Calculated properties

We ran DFT-r2SCAN on MgTiPtZn (space group F-43m, #216) and found that its volume is 15 Å³ per atom.
We ran DFT-r2SCAN on K2BaCeO4 (space group P2/m) and found that its mean Bader charge (K) is 0.81 e, its mean Bader charge (Ba) is 1.49 e, its mean Bader charge (Ce) is 2.26 e and its mean Bader charge (O) is -1.34 e.
When YRuGa4 (space group Pmma, #51) is calculated with DFT-r2SCAN, the formation energy is -0.6 eV per atom.
When NiPd6In (space group P4/mmm, #123) is calculated with DFT-r2SCAN, the resistivity times mean free path along worst axis is 11.5 ×10⁻¹⁶ Ω m² and the spin polarisation of current is 34 %.
We ran DFT-r2SCAN on Bi(SeO3)Cl (space group P212121, #19) and found that its static dielectric constant is 20.
When the BeSiAsP (110) surface (space group I212121, #24) (terminated by BeSiP2 over BeSiAs2, from the bulk band edges) is calculated with DFT-r2SCAN, the surface electron affinity is 4.4 eV.
When interstitial H in InAl3As4 (space group P-43m) is calculated with DD-RSH-CAM, the transition level above valence band (+1/-1) is 1.16 eV and the transition level below conduction band (+1/-1) is 1.12 eV.
We ran r2SCAN and r2SCAN+rVV10 on Cd4TeSe2S (space group I-42m, #121) and found that its electronic permittivity is 6.57, its ionic permittivity is 3.43, its refractive index is 2.56, its birefringence is 0.012, its reflectance below the gap is 0.193 and its electronic polarisability is 35.9 Å³ per formula unit.
When Mn on Mg's site in BaMgO2 (space group P4/nmm) is calculated with r2SCAN with HSE06 band edges, the unpaired electrons (charge +3) is 2, the unpaired electrons (charge +2) is 3, the unpaired electrons (charge +1) is 4 and the unpaired electrons (charge 0) is 5.
We ran r2SCAN with HSE06 band edges on Zr vacancy in Cu4Zr7S16 (space group R3m) (site 3a at 0 0 0.81, in the growth that favours it most) (remark: further charges may be stable) and found that its formation energy with Fermi level at valence band top (charge +2) is 2.33 eV, its formation energy with Fermi level at valence band top (charge 0) is 2.80 eV, its formation energy with Fermi level at valence band top (charge -2) is 4.00 eV and its formation energy with Fermi level at valence band top (charge -4) is 5.75 eV.
When BaLaAgS3 (space group Pnma) is calculated with r2SCAN+rVV10, the field gradient Vzz (La) is 3.83 ×10²¹ V/m², the field gradient's asymmetry (La) is 0.14, the quadrupole coupling size (La) is 19.1 MHz and the highest NQR line (La) is 4.08 MHz.
We ran DFT-r2SCAN on MgCuAuGa (space group F-43m) (remark: metallic, and in good metals electrons carry most of the heat) and found that its bulk over shear modulus is 5.28, its longitudinal sound speed is 3.72 km/s, its transverse sound speed is 1.45 km/s, its mean sound speed is 1.64 km/s, its Debye temperature is 196 K and its minimum lattice thermal conductivity is 0.59 W/(m K).